At the DFT (r2SCAN) level, ThCr2Si2-type Co₂NdSi₂ shows an elastic constant C11 of 272 GPa, an elastic constant C12 of 87.8 GPa, an elastic constant C13 of 96.9 GPa, an elastic constant C33 of 181 GPa, an elastic constant C44 of 123 GPa and an elastic constant C66 of 122 GPa. At the r2SCAN+rVV10 level, W(110) on Ga2O3(010) (β-gallia structure) (remark: the interface didn't stay intact; this method failed a lab check: a work of adhesion's change between two substrates) shows a work of separation W_sep of 3.02 J m⁻², an interfacial work of adhesion (bounded above by 2γ of the metal) of 3.02 J m⁻² and a contact angle of 103 degrees. According to DFT (LDA), Y3Tl (space group Pm-3m) (+1.5% biaxial strain in the (111) plane) has an electronic density of states near the Fermi level (within about 0.2 eV) of 1.373 states/eV per atom, an average electron speed at the Fermi level of 2.427 10⁵ m/s, a strain-induced change in total energy of 4.021 meV per atom and an average in-plane normal stress (+ tensile, − compressive) of 1.591 GPa. At the DFT (r2SCAN) level, monoclinic ScP₅ (space group P2₁/m, No. 11) (at T = 600 K) shows a frequency below which phonons contribute 50% of κL in 100 nm grains of 102 cm⁻¹ and a frequency below which phonons contribute 90% of κL in 100 nm grains of 201 cm⁻¹. At the AM05 level, trigonal NaKPH (space group P3m1, No. 156) (uniaxially strained by -1.5% along [11-20]) shows a reciprocal of the direction-averaged inverse hole effective mass of 1.015 mₑ, a strain-induced change in total energy of 0.568 meV per atom and a stress along the uniaxial loading direction (positive for tension) of -0.534 GPa. At the vdW-DF3-opt2 level, orthorhombic In₄Se₃ (space group Pnnm, No. 58) shows a volume per atom of 28.0 A^3/atom. At the r2SCAN+rVV10 level, orthorhombic C₆H₂Br₂N₂O (space group P2₁2₁2₁, No. 19) shows a C–H nearest-neighbor distance of 1.08 Å, a C–N nearest-neighbor distance of 1.32 Å, an O–N nearest-neighbor distance of 1.36 Å, a minimum C–C interatomic distance of 1.37 Å and a C–Br nearest-neighbor distance of 1.87 Å. According to PBEsol+DMFT, tetragonal RuCs₂BrCl₅ (space group I4mm, No. 107) has a largest screened d-shell local moment in the paramagnetic phase of 1.759 Bohr magnetons and an instantaneous d-shell moment (maximum over sites) of 2.138 Bohr magnetons. At the DFT (r2SCAN) level, hexagonal Al₃CoHf₃Si₂ (space group P-62m, No. 189) shows a magnetization of 0.11 T and a degree of spin polarisation at the Fermi energy of 1 %. According to DFT (r2SCAN), monoclinic RuYGeSi (space group P2₁/m, No. 11) has a volume per atom of 18.3 A^3/atom. At the r2SCAN+U level, orthorhombic W₂VCrO₈ (space group Cmmm, No. 65) (remark: has imaginary modes) shows a most negative phonon frequency of -443 cm⁻¹ and a highest phonon frequency ω_max of 825 cm⁻¹. According to DFT (PBEsol), Sn substituting for In (site 2 of 2) in Pt4Pd5In4 (space group P-1) (1 in 8) has an electronic density of states near the Fermi level (within about 0.4 eV) of 0.450 states/eV per atom. At the HSE06+SOC level, electrons in sulvanite-type Cu3TaS4 (space group P-43m) shows a (S²σ/τ)_max at room temperature of 17 ×10¹⁰ W/(m K² s), a (S²σ/τ)_max at T = 600 K of 33 ×10¹⁰ W/(m K² s) and a (S²σ/τ)_max at T = 900 K of 40 ×10¹⁰ W/(m K² s). According to r2SCAN+rVV10, amorphous Zr63Al22Si8Hf7 oxide (remark: a learned potential made the glass) has a constant-volume specific heat (harmonic approximation, 100 K) of 0.174 J g⁻¹ K⁻¹, a constant-volume specific heat (harmonic approximation, 150 K) of 0.281 J g⁻¹ K⁻¹, a constant-volume specific heat (harmonic approximation, 200 K) of 0.367 J g⁻¹ K⁻¹, a constant-volume specific heat (harmonic approximation, 250 K) of 0.432 J g⁻¹ K⁻¹, a constant-volume specific heat (harmonic approximation, 300 K) of 0.481 J g⁻¹ K⁻¹ and a constant-volume specific heat (harmonic approximation, 400 K) of 0.545 J g⁻¹ K⁻¹. At the DFT (r2SCAN) level, tetragonal Al₄GaPt (space group I4₁/amd, No. 141) shows a CIE 1976 lightness of 75, a color coordinate a* of 0.00, a yellowness (b*) of -10 and a metric chroma C*ab of 10. According to DFT (r2SCAN), cubic BeZn₃Te₄ (space group P-43m, No. 215) (temperature: 300) has a maximum directional lattice thermal conductivity at room temperature from the Boltzmann transport equation with r2SCAN of 15.64 W/(m K), an isotropic average of the lattice thermal conductivity tensor at room temperature without isotopic disorder (phonon Boltzmann equation, r2SCAN meta-GGA) of 16.52 W/(m K), a four-phonon scattering fraction for heat-carrying modes at room temperature from the Boltzmann transport equation with r2SCAN of 14.4 %, a thermal-conductivity-weighted median phonon mean free path at room temperature from r2SCAN BTE calculations of 204.0 nm, a r2SCAN-BTE κl ∥ a at room temperature of 15.64 W/(m K) and a lattice contribution to the thermal conductivity along b at room temperature (Boltzmann transport, r2SCAN meta-GGA) of 15.64 W/(m K). According to r2SCAN+rVV10 with HSE06 band edges, an Al_Zn center in tetragonal ordered ZnTe₀.₅Se₀.₅ (space group I-42d, No. 122) (defect formation energy minimized over growth conditions) has a defect formation enthalpy with the Fermi energy at midgap of 0.18 eV. At the DFT (r2SCAN) level, defect chalcopyrite Ga₂MnS₄ shows a maximum atomic magnetic moment μ_max of 4.20 Bohr magnetons, a magnetization of 0.00 T and an E(lowest non-FM order) − E(FM) of -7 meV per magnetic atom. At the r2SCAN with HSE06 band edges level, a Hᵢ center in monoclinic SrSi₇N₁₀ (space group Pc, No. 7) (defect formation energy minimized over growth conditions) shows a defect formation energy of the +1 charge state for EF at the valence band edge of -1.65 eV and a defect formation energy of the -1 charge state for EF at the valence band edge of 4.55 eV. At the r2SCAN with HSE06 band edges level, As vacancy in BeSiAsP (space group Cc) shows a number of unpaired electrons in the +1 charge state of 0.00, a number of unpaired electrons in the 0 charge state of 1 and a number of unpaired electrons in the -1 charge state of 0.00. At the DFT (r2SCAN) level, monoclinic La₂CaB₁₀O₁₉ (space group C2, No. 5) (at T = 600 K) shows a κph of 2.8 W/(m K), a κL (isotopically pure) of 2.8 W/(m K), a lattice thermal conductivity at a crystallite size of 100 nm of 2.4 W/(m K), a lattice heat diffusivity of 0.86 mm²/s, a volumetric specific heat at constant volume of 3.21 MJ/(m³ K) and a heat-capacity-weighted anharmonic phonon linewidth as a percentage of frequency of 2.5. At the r2SCAN+rVV10 level, orthorhombic C₉H₉ClO (space group Fdd2, No. 43) shows a CBM effective mass of 4.80 mₑ. At the DFT (r2SCAN) level, hexagonal IrZrP (space group P-62m, No. 189) shows a volume per atom of 15.5 A^3/atom. According to r2SCAN+rVV10, cubic Ba₃AsCl₃ (space group Pm-3m, No. 221) has a CBM effective mass of 0.52 mₑ. According to DFT (r2SCAN), trigonal Zn₄Ag₂Zr₃ (space group P-3m1, No. 164) has an absorption cross section per unit volume of a small sphere in water from 400 to 700 nm of 14 μm²/μm³ and an absorption cross section per unit volume of a small sphere in water from 700 to 1350 nm of 4.7 μm²/μm³. At the r2SCAN+D3(BJ) level, orthorhombic PNO₂F₆ (space group Cmmm, No. 65) (at a pressure of 0.5 GPa) (remark: doubtful: two programs disagree under rVV10) shows a volume per atom of 11.3 A^3/atom. At the DFT (r2SCAN) level, La11Zn4Al9 (space group Cmmm) shows a Fermi-level DOS projected onto La 5d orbitals (per eV per La atom) of 0.79, a Fermi-level DOS projected onto La 4f orbitals (per eV per La atom) of 0.084, a Fermi-level DOS projected onto Zn 3d orbitals (per eV per Zn atom) of 0.017 and a Fermi-level DOS projected onto Al 3p orbitals (per eV per Al atom) of 0.30. At the DFT (PBEsol) level, MgInCu4 (space group F-43m) shows a volume per atom of 14.0 A^3/atom. According to r2SCAN with hybrid band edges, a Ta₀.₆Pr₀.₄O₂.₁ gate dielectric on 4H-SiC (remark: a learned potential made the glass; 4f levels left out) has a valence band offset (hole barrier) of 2.444 eV. At the DFT (PBEsol) level, orthorhombic ordered HgS₀.₂₅Se₀.₇₅ (space group Pmm2, No. 25) shows a volume per atom of 27.9 A^3/atom. At the DFT (PBEsol) level, Na2CdSiSeTe3 (space group Cm) shows a theoretical Eg^dir of 0.558 eV. At the DFT (r2SCAN) level, orthorhombic Rh₄Y₃Ge₄ (space group Immm, No. 71) shows a g(EF) of 0.45 per eV per atom.